Calculations on NiMnF6 (R-3) (start: r²SCAN) with spin-polarised G0W0 from r2SCAN yield a r²SCAN-based G₀W₀ offset of the lowest unoccupied d level above the conduction band edge of 0.00 eV.